First-principles data

Task: estimate the PBEsol+DMFT result for V2Sn3S10 in C2/m.
Answer: electronic specific-heat coefficient γ 60.31 mJ/(mol K²)

Task: estimate the PBEsol+DMFT result for NbMnGaC in P-6m2 (on the lattice of VMnGaC).
Answer: electronic specific-heat coefficient γ 18.864 mJ/(mol K²)

Task: estimate the PBEsol+DMFT result for AuCrZr2 in P4/mmm, #123.
Answer: electronic specific-heat coefficient γ 11.868 mJ/(mol K²)

Q: What does PBEsol+DMFT give for NiTa3 in Pm-3n, #223?
A: The electronic specific-heat coefficient γ is 8.060 mJ/(mol K²).

Q: What does PBEsol+DMFT give for PdAu6Al in P4/mmm?
A: The electronic specific-heat coefficient γ is 6.712 mJ/(mol K²).

Q: What does PBEsol+DMFT give for VHf2S4Te2 in C2/m, #12?
A: The electronic specific-heat coefficient γ is 47.331 mJ/(mol K²).

Task: estimate the PBEsol+DMFT result for CdPdMnTi in Pmmm, #47 (ε_biax = -0.75% in the (010) plane).
Answer: electronic specific-heat coefficient γ 45.12 mJ/(mol K²)

Q: What does PBEsol+DMFT give for Ni2Sc in Fd-3m, #227 (uniaxial strain ∥ [001]: -2%)?
A: The electronic specific-heat coefficient γ is 4.779 mJ/(mol K²).

Task: estimate the PBEsol+DMFT result for a CrV2B6(10-10) slab in P6/mmm, #191 (t_film = 13.3 Å).
Answer: electronic specific-heat coefficient γ 17.226 mJ/(mol K²)

Q: What does PBEsol+DMFT give for CoFe2Ti3 in Cm, #8?
A: The electronic specific-heat coefficient γ is 51.168 mJ/(mol K²).

Task: estimate the PBEsol+DMFT result for WVCN in P3m1, #156 (uniaxial ε_[11-20] = +1.6%, ε⊥ = 0).
Answer: electronic specific-heat coefficient γ 1.920 mJ/(mol K²)

Q: What does PBEsol+DMFT give for NiRh7 in Immm, #71?
A: The electronic specific-heat coefficient γ is 51.200 mJ/(mol K²).

Task: estimate the PBEsol+DMFT result for a film, in (10-10) orientation, of InTi3 (ca. 10 Å thick, outermost indium exchanged for aluminum).
Answer: electronic specific-heat coefficient γ 17.576 mJ/(mol K²)

Task: estimate the PBEsol+DMFT result for In2RhZn in P4/mmm, #123.
Answer: electronic specific-heat coefficient γ 3.636 mJ/(mol K²)

Task: estimate the PBEsol+DMFT result for a SnTiZr(100) slab in I4/mmm, #139 (t_film = 7.9 Å).
Answer: electronic specific-heat coefficient γ 21.354 mJ/(mol K²)

Task: estimate the PBEsol+DMFT result for CuNiLaNaAs2 in P-6m2, #187 (ε_biax = +0.8% in the (0001) plane).
Answer: electronic specific-heat coefficient γ 6.522 mJ/(mol K²)